First-principles data

| formula | space group | method | total spin moment per formula unit [μB] |
|---|---|---|---|
| monoclinic MgMoO3 | Cc | r²SCAN+U | 0.00 |